Simulation summary

At the DFT (r2SCAN) level, Na2AcCrH8 [P-3m1] shows a mean Bader basin volume (Na) of 8.5 Å³, a mean Bader basin volume (Ac) of 25.8 Å³, a mean Bader basin volume (Cr) of 10.6 Å³ and a mean Bader basin volume (H) of 10.7 Å³.
According to r2SCAN+U shifted to the HSE06 gap, Rb3Cd2MnF9 [No. 164] has an onset of direct absorption at 1 per μm of 4.63 eV, a calculated onset above band gap of 1.00 eV, an onset of direct absorption at 10 per μm of 7.29 eV, a direct absorption at 589 nm of 0.00 per μm and an efficiency of an ideal solar cell 0.5 μm thick by direct absorption of 0.0 %.
At the r2SCAN+rVV10 level, the 237Np Mössbauer parameters of RbLiNpS3 [No. 63] shows an isomer shift against NpAl2 (Np) of -3 mm/s.
At the DFT (r2SCAN) level, Sr2MnAlS5 [No. 1] shows a mean electron effective mass of 2.70 m_e.